DFT results

Formula, Space group, System, Theory, Remark, Result
Yb3Pd2Ga9, "Immm, orthorhombic", -, r2SCAN meta-GGA, -, "ħω_p 2.86 eV; root-mean-square Fermi velocity 3.28 ×10⁵ m/s; product of electrical resistivity ρ and carrier mean free path λ 21.4 ×10⁻¹⁶ Ω m²; ħω_p,min 2.62 eV; maximum plasma frequency 3.24 eV; ρλ product along the best axis 17.1 ×10⁻¹⁶ Ω m²"
C15H10CdO6, "P2/c, monoclinic", "F dopant on an O site, 2e site (0, 0.51, 0.25), in equilibrium with the decomposition products of the host", r2SCAN+rVV10 with HSE06 band edges, further charges may be stable, formation energy for EF in the middle of the band gap 1.01 eV
C16H32CoN2O16P4, "P-1, triclinic", -, r2SCAN+rVV10, -, average Bader volume of N 12.4 Å3; average Bader volume of H 4.7 Å3; average Bader volume of Co 9.1 Å3; average Bader volume of C 10.4 Å3; average Bader volume of P 2.9 Å3; average Bader volume of O 16.8 Å3
K2CdSn, "Cmcm, orthorhombic", -, r2SCAN shifted to the HSE06 gap, -, refractive index for 589 nm light polarised parallel to the a-axis 2.47; refractive index along the b axis at 589 nm 5.11; index of refraction along c at a wavelength of 589 nm 4.46
Ba3Mg2Cu2Sb4, P-3m1, -, r2SCAN+rVV10, -, nearest-neighbour Cu–Sb distance 2.69 Å; nearest-neighbour Mg–Sb distance 2.84 Å; nearest-neighbour Ba–Sb distance 3.49 Å
CuNiFeF6, "P42nm, tetragonal", -, r2SCAN+U, -, G 29.3 GPa; modulus of elasticity 81.3 GPa; Poisson's ratio (μ) 0.39; density 4.70 g/cm³; bulk modulus B 119 GPa; universal anisotropy index A^U 3.2
Li2HfVO4, "I-4m2, tetragonal", -, r2SCAN+U, -, largest site-resolved magnetic moment 2.10 μB; μ_0M_s 0.00 T; energy of the lowest non-ferromagnetic order relative to the ferromagnetic state -110 meV per magnetic atom
α-NaFeO2-type SrHfN2, -, "missing N atom, at the chemical potential limit most favorable to the defect", r2SCAN with HSE06 band edges, further charges may be stable, E_form at the VBM (q = +3) -2.53 eV; E_form at the VBM (q = +2) -1.98 eV